crystal & space group & method & volume of the conventional unit cell [Å³] & number of atoms in the cell \\
\hline
Be1 Se1 Te3 Zn3 & Amm2, No. 38 & r2SCAN meta-GGA & 408.7 & 16 \\